First-principles data

When BiMnSiO5 (space group C2/c) is calculated with r²SCAN, the mass per unit volume is 6.47 g/cm^3, the ΔE vs. competing phases is 28 meV/atom and the cohesive energy (E$_{coh}$) is 5.25 eV per atom.
When a-Zn$_{34.7}$In$_{12.2}$O$_{53.1}$ is calculated with r²SCAN+rVV10 (remark: a learned potential made the glass), the dens. is 6.00 g/cm^3.
We ran r²SCAN on LiPb$_5$MnTa$_6$S$_{13}$ (space group R3m, No. 160) and found that its mass per unit volume is 7.98 g/cm^3, its ΔE vs. competing phases is 19 meV/atom, its cohesive energy (E$_{coh}$) is 5.11 eV per atom and its N(E$_F$) is 0.22 per eV per atom.
When Ga$_2$SiS (space group I$\bar{4}$2d, No. 122) is calculated with r²SCAN+rVV10, the mass per unit volume is 3.89 g/cm^3, the ΔE vs. competing phases is 56 meV/atom and the cohesive energy (E$_{coh}$) is 3.82 eV per atom.
We ran r²SCAN on Hf$_4$AgGa (space group I422, No. 97) and found that its mass per unit volume is 12.30 g/cm^3, its average nearest-neighbor distance is 2.791 angstrom, its a-axis length is 6.851 angstrom, its lattice parameter c is 5.130 angstrom and its average nearest-neighbor distance at the 10-coordinate Ag site is 2.836 angstrom.
We ran r²SCAN on B2AsBi (space group R3m) and found that its mass per unit volume is 7.423 g/cm^3, its average nearest-neighbor distance is 2.158 angstrom, its a-axis length is 3.639 angstrom, its lattice parameter c is 35.75 angstrom and its average nearest-neighbor distance at the 4-coordinate Bi site is 2.302 angstrom.
When Rb$_2$Pb$_2$Te$_3$ (space group C2/c, No. 15) is calculated with r²SCAN+rVV10, the mass per unit volume is 5.68 g/cm^3, the ΔE vs. competing phases is 7 meV/atom and the cohesive energy (E$_{coh}$) is 3.00 eV per atom.
We ran r²SCAN on WNiTiAl metallic glass (atomic ratio W:Ni:Ti:Al = 59:25:9:7) (remark: a learned potential made the glass) and found that its mass density ρ$_m$ is 14.546 g/cm^3, its average CN is 12.543, its average bond length is 2.771 angstrom and its formation energy E$_f$ is 0.174 eV per atom.
When a-Al$_{26.9}$Si$_{7.7}$Sc$_{3.8}$O$_{61.5}$ is calculated with a learned potential, the ρ$_{mass}$ is 2.871 g/cm^3, the number of atoms per unit volume is 82.329 atoms/nm³ and the mean coordination of the cations is 4.490.
When Fe$_6$CoNi$_2$Pd$_3$ (space group C2/m, No. 12) is calculated with GGA-PBEsol, the mass per unit volume is 9.534 g/cm^3, the average nearest-neighbor distance is 2.558 angstrom, the a-axis length is 7.287 angstrom, the unit-cell edge length b is 7.237 angstrom, the lattice parameter c is 5.764 angstrom and the cell angle beta (conventional cell) is 107.8 deg.
We ran r²SCAN on Sc$_2$TaNbO$_8$ (space group P2, No. 3) and found that its mass per unit volume is 5.846 g/cm^3, its average nearest-neighbor distance is 1.947 angstrom, its a-axis length is 4.814 angstrom, its unit-cell edge length b is 5.689 angstrom, its lattice parameter c is 5.103 angstrom and its cell angle beta (conventional cell) is 91.26 deg.
When a-In$_{22.2}$Ge$_{9.6}$Sn$_{5.2}$O$_{63}$ is calculated with r²SCAN+rVV10 (remark: a learned potential made the glass), the dens. is 6.31 g/cm^3.